First-principles data

HfTeSe (C2/m), at 6 GPa
functional: r²SCAN+D3(BJ)
d_max from Te to its first coordination shell: 2.836 Å
change in cell volume: -13.01 %